Calculated properties

Task: estimate the r2SCAN+rVV10 result for Be4TeSe3 [I-42m].
Answer: volume of the conventional unit cell 293.3 Å³, number of formula units Z 2 and volume per atom 18.33 Å³

Task: estimate the PBE result for LaFe9Ge4 [I4/mcm].
Answer: volume of the conventional unit cell 781.8 Å³ and number of formula units Z 4

Task: estimate the LDA result for MgCd2S2Te [Imm2].
Answer: volume of the conventional unit cell 316.4 Å³ and number of formula units Z 2

Task: estimate the HSE06 result for BaNbNO2 [P4mm].
Answer: volume of the conventional unit cell (5 atoms) 72.95 Å³ and volume per atom 14.59 Å³

Q: What does MACE-MPA-0 (machine-learned potential) give for NaLaTi2O6 [Amm2]?
A: The volume of the conventional unit cell is 239.7 Å³ and the number of atoms in the cell is 20.

Q: What does PBEsol give for Be3Cd2STe4 [Cm]?
A: The volume of the conventional unit cell is 487.4 Å³ and the number of atoms in the cell is 20.

Task: estimate the PBEsol result for bct-BN.
Answer: volume of the conventional unit cell (8 atoms) 49.19 Å³

Q: What does r²SCAN give for Ti6BSi2 [P-62m]?
A: The volume of the conventional unit cell is 131.2 Å³ and the number of atoms in the cell is 9.

Task: estimate the r²SCAN result for Sc6OsO12 [R-3].
Answer: volume of the conventional unit cell (hexagonal axes, 57 atoms) 644.7 Å³ and volume per atom 11.31 Å³

Task: estimate the PET-MAD-S 1.6 (machine-learned potential) result for Nb5N6 [P6_3/mcm].
Answer: volume of the conventional unit cell 245.1 Å³, number of formula units Z 2 and volume per atom 11.14 Å³

Q: What does PBEsol give for NiTeSe [P3m1]?
A: The volume of the conventional unit cell (Z = 1) is 58.01 Å³.

Task: estimate the r2SCAN+rVV10 result for Ag4BrCl2F [Pmn2_1].
Answer: volume of the conventional unit cell 336.0 Å³, number of atoms in the cell 16 and volume per atom 21.00 Å³

Task: estimate the r²SCAN result for DyHg [Pm-3m].
Answer: volume of the conventional unit cell 51.87 Å³, number of atoms in the cell 2 and volume per atom 25.93 Å³

Task: estimate the PBEsol result for Fe4CoPd2Ni [I4/mmm].
Answer: volume of the conventional unit cell 192.5 Å³, number of formula units Z 2 and volume per atom 12.03 Å³

Task: estimate the SevenNet-0 (machine-learned potential) result for CsK3H4O4 [P1].
Answer: volume of the conventional unit cell 189.9 Å³, number of formula units Z 1 and volume per atom 15.82 Å³

Task: estimate the MACE-MPA-0 (machine-learned potential) result for Mg2PtPd3 [Cmmm].
Answer: volume of the conventional unit cell 191.0 Å³, number of atoms in the cell 12 and volume per atom 15.92 Å³